Calculated properties

compound & symmetry & theory & remark & result \\
\hline
La4Sn2BrCl3 & P3m1 & r²SCAN+rVV10 & - & cell volume V 314.1 Å³; number of atoms in the cell 10 \\
rock salt sodium bromide & Fm-3m & LDA & - & cell volume V 197.1 Å³; number of atoms in the cell 8; volume per atom 24.64 Å³ \\
ordered GaSe$_{0.5}$S$_{0.5}$ & R3m & r²SCAN+D3(BJ) & - & cell volume V (hexagonal axes, 12 atoms) 274.7 Å³ \\
Sn$_{2}$OTe & P2$_{1}$/m & r²SCAN+rVV10 & - & cell volume V (8 atoms) 197.9 Å³ \\
K$_{2}$Sn$_{2}$PSb & P3m1 & LDA & - & cell volume V 184.9 Å³; number of formula units Z 1 \\
KFe$_{11}$O$_{17}$ & R3m & PBE+U & - & cell volume V (hexagonal axes, Z = 3) 1134 Å³ \\
SrLaIn2As3 & P21/m & r²SCAN+rVV10 & - & cell volume V (14 atoms) 400.8 Å³; volume per atom 28.63 Å³ \\
RuAl$_{2}$ & Pnma & vdW-DF2 & - & cell volume V 177.4 Å³; number of atoms in the cell 12 \\
CsSi$_{3}$BP$_{4}$ & P2$_{1}$/m & vdW-DF-cx & - & cell volume V (18 atoms) 372.4 Å³ \\
ordered WTiSi$_{1.5}$Ge$_{0.5}$ & Pm & r²SCAN+SOC & - & cell volume V (8 atoms) 120.5 Å³; volume per atom 15.06 Å³ \\
CdHgZnSe3 & P3m1 & r²SCAN & - & cell volume V (Z = 1) 161.8 Å³ \\
MoMnFeZn & F-43m & r²SCAN & doubtful & cell volume V 221.0 Å³; number of formula units Z 4 \\
AlW$_{3}$Mo$_{4}$ & P2 & r²SCAN & - & cell volume V (Z = 1) 125.3 Å³ \\
2H-copper(I) gallium oxide & P6$_{3}$/mmc & r²SCAN+U & - & cell volume V 87.36 Å³; number of atoms in the cell 8; volume per atom 10.92 Å³ \\
SrPtGe$_{3}$ & Fmm2 & r²SCAN & - & cell volume V (Z = 4) 412.2 Å³; volume per atom 20.61 Å³ \\
Cu6BiAsS8 & F-43m & PET-MAD-S 1.6 (machine-learned potential) & - & cell volume V 1234 Å³; number of formula units Z 4; volume per atom 19.28 Å³ \\
ZrSi & Cmmm & LAK & - & cell volume V (4 atoms) 74.99 Å³; volume per atom 18.75 Å³ \\
platinum disulphide & R-3m & r²SCAN+D4 & - & cell volume V (hexagonal axes, Z = 3) 179.8 Å³; volume per atom 19.98 Å³ \\
RuNiAgAl$_{2}$ & I4mm & optB86b-vdW & - & cell volume V (10 atoms) 136.9 Å³ \\
GdCuO$_{2}$ & R-3m & GGA-PBEsol & - & cell volume V (hexagonal axes) 188.3 Å³; number of formula units Z 3 \\
SrHfPt & P4/nmm & WC & - & cell volume V 157.7 Å³; number of formula units Z 2 \\
Bi2O2Se & I4/mmm & GGA-PBEsol & - & cell volume V (10 atoms) 182.3 Å³ \\
Mg$_{5}$Pb & P-62m & PET-MAD-S 1.6 (machine-learned potential) & - & cell volume V 140.7 Å³; number of formula units Z 1 \\
RhNi3Cu3 & Cm & PET-OMat-S (machine-learned potential) & - & cell volume V 165.4 Å³; number of formula units Z 2; volume per atom 11.81 Å³ \\
Ga$_{4}$AlPAs$_{4}$ & I-4m2 & GFN1-xTB (tight binding) & - & cell volume V 464.1 Å³; number of formula units Z 2 \\
Lu$_{8}$O$_{8}$H$_{5}$F$_{3}$ & R3m & r²SCAN+rVV10 & - & cell volume V (hexagonal axes, Z = 3) 855.8 Å³ \\
Ge3Sn2C3 & Fmm2 & PET-OMat-S+D3(BJ) (machine-learned potential) & - & cell volume V (Z = 4) 524.1 Å³ \\
ordered Cd$_{0.25}$Zn$_{0.75}$O & Cm & GGA-PBE & - & cell volume V 427.2 Å³; number of atoms in the cell 32 \\
ordered Ta$_{0.75}$Nb$_{0.25}$As & C2 & GGA-PBEsol & - & cell volume V (16 atoms) 272.9 Å³ \\
LiTlNpSe$_{3}$ & Cmcm & r²SCAN+rVV10 & - & cell volume V (24 atoms) 633.4 Å³ \\
MgTl$_{2}$SiTe$_{4}$ & I-42m & GGA-PBEsol & - & cell volume V (Z = 2) 482.3 Å³ \\
ordered In$_{0.25}$Al$_{0.625}$Ga$_{0.125}$Te$_{0.375}$Se$_{0.125}$S$_{0.5}$ & Cm & r²SCAN+D3(BJ) & - & cell volume V (32 atoms) 844.6 Å³ \\